| Compound | Symmetry | Functional | Result |
|---|---|---|---|
| tetragonal Pd9AuZn2 | P4/mmm, #123 | r²SCAN | bare intraband plasma frequency ħω_p 4.92 eV; lowest principal unscreened plasma frequency 4.65 eV; −ε1/ε2 at 633 nm 0.65; opaque-surface solar absorptance α_sol 29 %; visible light transmittance of a 10 nm film 26 %; hyperbolic bandwidth 0.00 eV |
| orthorhombic PdCu6Ge2 | Immm, #71 | r²SCAN | bare intraband plasma frequency ħω_p 5.53 eV; lowest principal unscreened plasma frequency 3.58 eV; lowest volume plasmon energy Ep 15.00 eV; −ε1/ε2 at 633 nm 0.68; opaque-surface solar absorptance α_sol 31 %; visible light transmittance of a 10 nm film 29 % |
| Ba2RhGa3 | P63/mmc | r²SCAN | bare intraband plasma frequency ħω_p 3.59 eV; lowest principal unscreened plasma frequency 3.47 eV; lowest volume plasmon energy Ep 11.24 eV; −ε1/ε2 at 633 nm 0.13; opaque-surface solar absorptance α_sol 45 %; visible light transmittance of a 10 nm film 37 % |
| tetragonal MgCuAgAu | P4/nmm, #129 | r²SCAN | bare intraband plasma frequency ħω_p 7.56 eV; −ε1/ε2 at 633 nm 3.6; opaque-surface solar absorptance α_sol 18 %; visible light transmittance of a 10 nm film 52 %; hyperbolic bandwidth 0.00 eV; average interband ε₂ between 800 and 2500 nm 29 |